DFT results

Calculations on SrIn5 (P6/mmm, no. 191) (+1.12% shear strain between [11-20] and [0001]) with PET-MAD-S 1.6 (machine-learned potential) yield a lowest optical phonon at the zone centre (negative if imaginary) of 45.99 cm⁻¹.